DFT results

compound, symmetry, system, method, remark, result
Ga2I6InY, #146, -, r2SCAN+rVV10, -, ΔE_hull 102 meV per atom; cohesive energy 3.00 eV per atom; crystal density 4.49 g/cm^3; formation energy with SOC -0.803 eV per atom
strontium oxide, #194, -, r2SCAN, -, electron effective mass m_n* (density of states) 1.7 m₀; N_c at 300 K 5.7e+19 per cm³; gap to the next-higher conduction band 2.41 eV; hole eff. mass 0.99 m₀; m_h* (DOS) 1.4 m₀; N_v at 300 K 4.3e+19 per cm³
Zr3Ti3SiAs2, P-62m, -, MS-PBEl, doubtful: it includes the strain energy of another functional's geometry, formation enthalpy -1.0 eV per atom
MgSb4Te7, #164, -, r2SCAN+rVV10, -, incompressibility 33 GPa
GdCo2Ge2, I4/mmm, -, r2SCAN, -, density of electronic states g(E) within roughly 0.4 eV on either side of the Fermi level 0.579 states/eV per atom; largest atomic spin magnetic moment 7.184 Bohr magnetons
As3Cd4Cs, #123, -, r2SCAN+rVV10, -, electron effective mass m_n* (density of states) 0.16 m₀; N_c at 300 K 1.7e+18 per cm³; gap to the next-higher conduction band 0.01 eV; hole eff. mass 0.72 m₀; m_h* (DOS) 0.80 m₀; N_v at 300 K 1.8e+19 per cm³
CuScSe3Sr, #62, -, r2SCAN, -, ΔE_hull 6 meV per atom; cohesive energy 4.57 eV per atom; crystal density 5.14 g/cm^3
Hf28.6Si3.4Al1.7O66.4 glass, -, -, r2SCAN+rVV10, a learned potential made the glass; this method failed its lab check; its conductivities tend to be low, Allen-Feldman thermal conductivity at 300 K 0.799 W/(m K); thermal diffusivity κ/(ρc) at 300 K 0.321 mm²/s
Mo4NbTi, #156, -, PBEsol, -, mean atomic volume 16 Å3/atom
CaScGaO4, R3m, -, r2SCAN, -, formation enthalpy -2.9 eV per atom
MgHgSe2, I-42d, "temperature: 300, grain: 20, mass of: Hg, mass: 65.4", "Boltzmann equation in r2SCAN, with Hg's mass set to 65.4", -, "relative coherence contribution to the lattice thermal conductivity at 300 K (BTE, r2SCAN, one element's mass changed) 9.89 %; four-phonon contribution to the total scattering rate of heat-carrying phonons at 300 K with one element's mass modified (BTE, r2SCAN) 35.8 %; mean free path above which phonons carry half of the heat at 300 K (Boltzmann transport equation, r²SCAN, altered mass for one element) 17.1 nm; lattice thermal conductivity along the a axis at 300 K from the Boltzmann transport equation in r2SCAN with the atomic mass of one element changed 1.33 W/(m K); κ_l,b (300 K, BTE, r2SCAN, mass substitution on one element) 1.33 W/(m K); c-axis lattice thermal conductivity at 300 K from the Boltzmann transport equation in r2SCAN with the atomic mass of one element altered 1.49 W/(m K)"
N5Ti4Zr, #87, H_i, PBEsol, -, H–host binding energy for a single guest atom -1.98 eV; ΔV_rel(H_i) 2.7 Å3; ΔM_tot of the cell on adding one H atom 0.00 Bohr magnetons
F3H3InN, #39, -, r2SCAN+rVV10 shifted to the HSE06 gap, -, energy at which direct absorption first reaches 1 per micrometre 6.81 eV; calculated optical absorption onset relative to E_g 0.51 eV; energy at which direct absorption first reaches 10 per micrometre 7.49 eV; optical absorption coefficient for vertical transitions at a wavelength of 589 nm 0.00 per μm; photovoltaic efficiency limit of a 0.5 μm film from direct optical transitions 0.0 %
FeCo4Ni8, C2/m, "(001) surface, 10.1 Å film", HSE06, "doubtful: the cells may be in different spin or electronic states, so their differences needn't come from the stated change", total magnetic moment per atom 1.3 μ_B/atom
MnPd3Ag, P21/m, -, r2SCAN, -, electronic density of states at the Fermi level N(E_F) 0.33 per eV per atom
NiSb2Zr6, #189, -, r2SCAN, -, Sb 5p orbital occupancy per atom 3.6; centre of gravity of the occupied Sb 5p states with respect to the Fermi energy -3.59 eV